Crystal; Symmetry; Case; Theory; Remark; Result
La4Cr4O11; P2/c, no. 13; -; r2SCAN+U; -; ΔE_f -3.08 eV per atom
Ba4PtTeI2; P2/m, no. 10; -; DFT (r2SCAN); -; ΔE_f -1.64 eV per atom
MgCuIn; P-62m, no. 189; -; DFT (r2SCAN); -; "elastic stiffness constant C11 135 GPa; elastic stiffness constant C12 45.7 GPa; elastic stiffness constant C13 53.3 GPa; elastic stiffness constant C33 82.6 GPa; elastic stiffness constant C44 30.8 GPa"
Rb2ThI5Cl; I4mm, no. 107; -; r2SCAN+rVV10; -; atomic volume 44.2 Å^3/atom
tetragonal SnO2(110)/rhombohedral RbIO3(11-20) junction; -; -; r2SCAN+rVV10; -; "ideal work of separation 0.80 J/m2; shortest nearest-neighbor distance across the interface 2.07 angstrom; interfacial dipole energy 1.05 eV"
CoPd5As; P4/mmm, no. 123; -; DFT (r2SCAN); -; "V_zz(Co) -2.12 ×10²¹ V/m²; (V_xx − V_yy)/V_zz at the Co site 0.00; Co quadrupolar coupling magnitude 21.5 MHz; highest Co NQR frequency 4.61 MHz; V_zz(As) 0.72 ×10²¹ V/m²; (V_xx − V_yy)/V_zz at the As site 0.00"
PaSeCl2; P21/m; -; r2SCAN+rVV10 shifted to the HSE06 gap; -; "static refractive index n(0) 2.03; electronic contribution to the dielectric constant 4.13; 589 nm refractive index 2.11; birefringence Δn at long wavelengths 0.139; birefringence at a wavelength of 589 nm 0.159; direct absorption onset at α = 1 μm⁻¹ 2.64 eV"
Ca6ZnGa; I4/mmm, no. 139; -; DFT (r2SCAN); -; "ω_p 3.29 eV; square root of the mean-square Fermi velocity 4.66 ×10⁵ m/s; ρ·λ 23.0 ×10⁻¹⁶ Ω m²; ħω_p,min 2.71 eV; largest principal value of ω_p 4.22 eV; ρ × λ (best axis) 14.8 ×10⁻¹⁶ Ω m²"
AgCuIn2Te4; I-4, no. 82; -; r2SCAN + SOC; The undoped crystal's own electrons and holes change the coefficient by 10 μV/K or more up to 10¹⁸ per cm³ at 600 K and up to 10¹⁹ at 900 K, and the second set's often at heavier doping and lower temperature too. Those values, of which some even have their sign reversed, hang on the gap, and on giving electrons and holes the same relaxation time. r2SCAN usually makes a gap too narrow. HSE06 gives these bands a gap of 0.75 eV; "n_i(300 K) 6.3e+15 per cm³; n_i(600 K) 3.7e+17 per cm³; n_i(900 K) 2.1e+18 per cm³"
TaV6; I4/mmm, no. 139; -; hybrid DFT (HSE06); -; theoretical E_g 0.00 eV
MgO; Fm-3m; Sc on Mg's site next to interstitial H; hybrid DFT (HSE06); -; "E_bind for (Sc_Mg–H_i)•• from Sc_Mg• + H_i• (energy cost of separating the pair) -0.35 eV; E_bind for (Sc_Mg–H_i)× from Sc_Mg• + H_i′ (energy cost of separating the pair) 1.31 eV"
FrTcF6; R-3m; -; DFT (r2SCAN); -; atomic volume 19.5 Å^3/atom
K3MgZnBiO6; C2; -; DFT (PBEsol); -; Debye temperature Θ_D from the average sound velocity 415.3 K
Zr6IrGa2; P-62m, no. 189; -; DFT (r2SCAN); -; mean imaginary part of the interband dielectric function from 800 to 2500 nm 33
Nb in contact with a-SiO2; -; -; r2SCAN with HSE06 band edges; "a learned potential made the glass; doubtful"; Schottky barrier Φ_p 5.26 eV
Ca2W3O8; Cm, no. 8; T/K = 300; r2SCAN+U; -; "frequency below which phonons contribute 50% of κ_L in 100 nm grains 76 cm⁻¹; frequency below which phonons contribute 90% of κ_L in 100 nm grains 176 cm⁻¹"